First-principles data

formula	space group	functional	contrast of the reflectance between polarisations at 555 nm [points]
W6O15N	P2/m	r²SCAN	16